DFT results

Formula & Symmetry & Method & Calculated absorption onset energy minus bandgap [eV] & Direct absorption onset at α = 10 μm⁻¹ [eV] & Linear absorption coefficient (direct transitions, 589 nm) [per μm] & Ideal solar cell efficiency for a 0.5 μm thick absorber with direct absorption only [%] \\
\hline
LiBaNpSe3 & Cmcm & r2SCAN+rVV10 shifted to the HSE06 gap & 0.43 & 2.54 & 3.2 & 22.9 \\
Rb3HfS3 & C2/m & r2SCAN+rVV10 shifted to the HSE06 gap & 0.22 & 1.11 & 5.3 & 20.9 \\
V2Se9 & C2/c & r2SCAN+rVV10 shifted to the HSE06 gap & 0.18 & 2.25 & 3.9 & 23.4 \\
LaP6N12H4 & Aem2 & r2SCAN shifted to the HSE06 gap & 0.33 & 1.91 & 5.7 & 23.3 \\
C20H24N8O6S6 & P-1 & r2SCAN+rVV10 shifted to the HSE06 gap & 0.02 & 2.95 & 0.00 & 13.2 \\
Ba4AsPO & Cmcm & r2SCAN+rVV10 shifted to the HSE06 gap & 0.03 & 2.41 & 7.7 & 31.3 \\
GdAu2(SO4)4 & C2/m & r2SCAN shifted to the HSE06 gap & 0.12 & 3.98 & 1.2 & 4.4 \\
TlCrTeO6 & P-31c & r2SCAN shifted to the HSE06 gap & 0.23 & 3.30 & 1.8 & 21.5 \\